Computed values

crystal & symmetry & method & bulk modulus B$_{0}$ [GPa] & experiment \\
\hline
tetragonal ScZr$_{4}$Zn & P4/mmm, No. 123 & DFT (r2SCAN) & 86 & - \\
α-V2O5 & Pmmn & r2SCAN+rVV10 & 79 & bulk modulus = 50 GPa \\
orthorhombic ScPd$_{6}$Au$_{5}$ & Immm, No. 71 & DFT (r2SCAN) & 163 & - \\
Sc2MgZn5 & Amm2 & DFT (r2SCAN) & 78 & - \\